First-principles data

DFT (r2SCAN) predicts that epsilon-Hf3N2 has a unit cell volume (hexagonal axes, Z = 3) of 207.9 Å³.
DFT-LDA gives ScGe2SbTe5 (P3m1) a unit cell volume (9 atoms) of 250.3 Å³.